## InNi2Ag in P63/mmc
OFR2 results
cell volume: 118.9 Å³
number of atoms in the cell: 8

## Sn2Pd2Mg in P-4m2
DFT (r2SCAN) results
cell volume (Z = 1): 117.6 Å³
volume per atom: 23.52 Å³

## Sb3Al2P3As2 in Imm2
hybrid DFT (HSE06) results
cell volume (20 atoms): 518.7 Å³
volume per atom: 25.93 Å³

## ThSiC2 in P21/c
DFT (r2SCAN) results
cell volume: 232.8 Å³
number of atoms in the cell: 16